Simulation summary

[r2SCAN meta-GGA] Pd3As in P4_2/n, (100)-oriented surface: adsorption energy of intact H2 (r²SCAN) = -0.48 eV